Calculated properties

When GaSbSe (space group #6) is calculated with PET-OMAD-S+D3(BJ) (machine-learned potential), the volume of the conventional unit cell (Z = 2) is 160.0 Å³ and the volume per atom is 26.67 Å³. We ran r²SCAN on NNiZr₂ (space group #63) and found that its unit cell volume (Z = 4) is 231.5 Å³. We ran AM05 on MoNbRuTi (space group #216) and found that its cell volume V (16 atoms) is 243.8 Å³ and its volume per atom is 15.23 Å³. When FeMnPd (space group #107) is calculated with MACE-MPA-0 (machine-learned potential) (remark: doubtful: it relaxed to a cell whose proportions differ from the given one's by over 8%), the volume of the conventional unit cell (Z = 2) is 82.65 Å³ and the volume per atom is 13.77 Å³. When NbRh (space group #123) is calculated with r²SCAN, the conventional cell volume (2 atoms) is 31.26 Å³. We ran EAM (force field) on Al₃Cu₂ (space group #164) and found that its unit-cell volume (5 atoms) is 79.78 Å³. When CoNiSi (space group #216) is calculated with GGA-PBEsol, the cell volume (Z = 4) is 147.2 Å³. When BCoW (space group #62) is calculated with GGA-PBEsol, the unit cell volume (Z = 4) is 120.1 Å³. We ran optB86b-vdW on Mg2SnPbPAs3 (space group P1) and found that its unit cell volume is 224.9 Å³ and its number of atoms in the cell is 8. When Cd₂SeTe (space group #156) is calculated with MACE-MPA-0 (machine-learned potential), the cell volume V (4 atoms) is 134.0 Å³. We ran GGA-PBEsol on Hg₂Se₂SnTe (space group #44) and found that its unit cell volume is 303.4 Å³ and its number of formula units Z is 2. We ran r²SCAN on Co₂₄Pt₅ (space group #217) and found that its volume of the unit cell is 674.5 Å³ and its number of formula units Z is 2. We ran r2SCAN+rVV10 on Br₆HfMg (space group #163) and found that its volume of the unit cell is 474.2 Å³ and its number of atoms in the cell is 16. We ran rev-vdW-DF2 on Sn2MgO3 (space group P4/nmm) and found that its unit-cell volume is 211.5 Å³ and its number of formula units Z is 2. We ran PET-OMAD-S (machine-learned potential) on SnSr₂ (space group #62) and found that its unit cell volume (12 atoms) is 437.9 Å³ and its volume per atom is 36.50 Å³. When AlLaMgO₄ (space group #107) is calculated with r²SCAN, the cell volume is 162.0 Å³, the number of formula units Z is 2 and the volume per atom is 11.57 Å³. We ran r2SCAN+rVV10 on PuTeBr (space group Cmcm) and found that its cell volume V (12 atoms) is 439.4 Å³. When Fe₃Ga₂Si₃ (space group #2) is calculated with r²SCAN, the volume of the conventional unit cell is 194.9 Å³ and the number of formula units Z is 2. We ran r2SCAN+rVV10 on Cu₂O₆SeSi (space group #2) and found that its volume of the conventional unit cell (40 atoms) is 516.8 Å³. We ran GGA-PBE on SrCdGeTe4 (space group P-42m) and found that its unit cell volume is 492.5 Å³ and its number of atoms in the cell is 14. When Pb2HfZrO6 (space group P1) is calculated with GGA-PBEsol, the cell volume is 142.3 Å³ and the number of atoms in the cell is 10. We ran r2SCAN+rVV10 on BBiMgO₄ (space group #60) and found that its unit cell volume (56 atoms) is 703.4 Å³. We ran r²SCAN on Zr6MnRu3Zn2O2 (space group R-3m) and found that its unit cell volume (hexagonal axes, 84 atoms) is 1308 Å³ and its volume per atom is 15.57 Å³. When ErIn₂N₆Sc₃ (space group #156) is calculated with PET-OMat-S (machine-learned potential), the conventional cell volume (12 atoms) is 149.6 Å³ and the volume per atom is 12.47 Å³. We ran GGA-PBEsol on CaCoS₂ (space group #59) and found that its cell volume is 138.3 Å³, its number of atoms in the cell is 8 and its volume per atom is 17.28 Å³. When CoRuSi₃V (space group #160) is calculated with rev-vdW-DF2, the conventional cell volume (hexagonal axes, 18 atoms) is 255.7 Å³ and the volume per atom is 14.21 Å³. We ran MACE-MPA-0 (machine-learned potential) on Mg6SnO7 (space group R-3m) and found that its cell volume V (hexagonal axes) is 443.2 Å³ and its number of atoms in the cell is 42. We ran LDA on Al₂PtRh (space group #225) and found that its cell volume is 216.0 Å³, its number of atoms in the cell is 16 and its volume per atom is 13.50 Å³. We ran GGA-PBEsol on Cd₅HgS₄Se₂ (space group #156) and found that its unit-cell volume (Z = 1) is 311.0 Å³ and its volume per atom is 25.92 Å³. We ran r²SCAN on AlCScY₂ (space group #123) and found that its unit cell volume is 108.1 Å³ and its number of atoms in the cell is 5. When Bi₂FeO₁₂Ta₃ (space group #7) is calculated with r2SCAN+U, the cell volume V is 456.5 Å³, the number of formula units Z is 2 and the volume per atom is 12.68 Å³. When HfSi₂Zr (space group #59) is calculated with GGA-PBEsol, the cell volume V (8 atoms) is 139.5 Å³.